Calculated properties

Q: What does r²SCAN give for orthorhombic LiMgN?
A: The density-of-states mass of the electrons is 0.57 mₑ, the electron mass in the lightest direction is 0.35 mₑ, the electron mass in the heaviest direction is 0.45 mₑ, the electrons' distance to the next band at their edge is 0.04 eV, the density-of-states mass of the holes is 3.04 mₑ and the hole mass in the lightest direction is 0.84 mₑ.

Task: estimate the r²SCAN+rVV10 result for K2YScSe4 (P2/m).
Answer: magnetic moment 0.00 μB per atom